Simulation summary

With r²SCAN, we obtain for Rh₂PaLu (space group #14) a cell volume per atom of 20 Å³/atom.